DFT results

2H-elemental silicon, mobile electrons
functional: PBEsol on HSE06 bands
remark: The power factor isn't converged with the carriers' mesh of wavevectors
conductivity effective mass m*a (300 K): 0.20 m0
conductivity effective mass m*σ along c (T = 300 K): 1.1 m0

α-SnSe [Pnma], electrons
functional: PBEsol on HSE06 bands + spin-orbit coupling
conductivity effective mass m*a (300 K): 0.46 m0
300 K effective mass for conductivity in the b direction: 0.17 m0
conductivity effective mass m*σ along c (T = 300 K): 0.18 m0